First-principles data

compound, symmetry, measured, theory, "κ_L along a at 300 K (BTE, r2SCAN) [W/(m K)]", "lattice thermal conductivity along the b axis at 300 K (BTE, r2SCAN) [W/(m K)]", κ_L along c at 300 K (r2SCAN-BTE) [W/(m K)], "phonon mean-free-path at a normalised accumulated thermal conductivity of 0.5 at 300 K (Peierls–Boltzmann equation, r²SCAN) [nm]", "Tr(κ_L)/3 of the isotopically pure material at 300 K (BTE, r2SCAN functional) [W/(m K)]", four-phonon scattering fraction for heat-carrying modes at 300 K from the Boltzmann transport equation with r2SCAN [%]
Na3OBr, Pm-3m, -, r2SCAN, 2.09, 2.09, 2.09, 2.8, 2.09, 29.6
BaCa2Y6O12, P-6, -, r2SCAN, 2.29, 2.29, 5.52, 13.1, 3.37, 6.4
ThTiO4, I4_1/amd, -, r2SCAN, 8.47, 8.47, 10.27, 44.9, 9.08, 5.0
SrP, P-62m, -, r2SCAN, 5.10, 5.10, 5.54, 41.3, 5.27, 4.9
MgCd2S3, Imm2, -, r²SCAN+rVV10, 10.11, 6.75, 7.84, 135.9, 8.46, 20.2
α-B2O3, -, "B2O3 (amorphous): thermal conductivity 0.52 W/(m K) (298 K, hot-wire)", r2SCAN, 10.98, 10.98, 5.08, 13.9, 9.35, 13.2
In2TeO6, P4_2/mnm, -, r2SCAN, 19.31, 19.31, 20.50, 72.8, 19.91, 5.3